Calculated properties

monoclinic MoO6YZn2 (space group #7) by DFT (r2SCAN) -> total spin moment 0.00 μB/formula unit
rhombohedral N2SrTa (space group #166) by DFT (r2SCAN) -> magnetic moment 0.00 μB per formula unit
PuPb2 (space group I41/amd) by DFT (r2SCAN) -> net moment 0.00 μB/formula unit
hexagonal N5RbTa2W2 (space group #187) by DFT (r2SCAN) -> net moment per formula unit 0.00 μB
monoclinic Ba2O10Ru3 (space group #12) by DFT (r2SCAN) -> magnetic moment 0.00 μB/formula unit
cubic Br2KLi (space group #227) by r2SCAN+rVV10 -> net magnetic moment 0.00 μB/formula unit
trigonal C3ClSTa4 (space group #156) by DFT (r2SCAN) -> net magnetic moment 0.00 μB per formula unit
tetragonal BaMn2O5Y (space group #123) by DFT (r2SCAN) -> net moment per formula unit 0.00 μB
orthorhombic FeNiPdPt (space group #47) by DFT-PBEsol -> total spin moment 4.65 μB per formula unit
LSO (lutetium monosilicate) by DFT (r2SCAN) -> total magnetic moment per formula unit 0.00 Bohr magnetons
rock-salt calcium monosulfide (space group #225) by DFT (r2SCAN) -> total magnetic moment per formula unit 0.00 Bohr magnetons
trigonal CuGa2Si3Th2 (space group #156) by DFT (r2SCAN) -> magnetic moment 0.00 μB/formula unit
trigonal CoF18Fe5Li3 (space group #150) by r2SCAN+U -> net magnetic moment 20.00 μB/formula unit
monoclinic Be15CoO16 (space group #8) by DFT (r2SCAN) (remark: the magnetic order is undecided) -> magnetic moment 3.00 μB per formula unit
LiCu2BP2O8(OH)2 (space group C2/c) by r2SCAN+U -> magnetic moment per formula unit 2.00 μB
Fr2MoAgI6 (space group Fm-3m) by hybrid DFT (HSE06) (remark: another spin order may be lower) -> magnetic moment per formula unit 3.0 μB
LaPO4 (space group I41/a) by DFT (r2SCAN) -> magnetic moment 0.00 μB per formula unit
SmCuGe (space group P63/mmc) by DFT (r2SCAN) (remark: 4f moments left out) -> total magnetic moment 0.00 μB/formula unit
rhombohedral H6O6ScY (space group #148) by r2SCAN+rVV10 -> total spin moment 0.00 μB/formula unit
trigonal O41Ru12Tl12 (space group #156) by DFT (r2SCAN) (remark: the magnetic order is undecided) -> total spin moment per formula unit 0.00 μB
trigonal AsI6TlV (space group #149) by r2SCAN+U+rVV10 -> total spin moment 0.00 μB per formula unit
rhombohedral CoFe6 (space group #166) by DFT (r2SCAN) -> net magnetic moment 17.61 μB/formula unit
hexagonal Au2La (space group #191) by DFT (r2SCAN) -> magnetic moment per formula unit 0.00 μB
BaMo3S3 (space group P63/m) by DFT (r2SCAN) -> net magnetic moment 0.00 μB per formula unit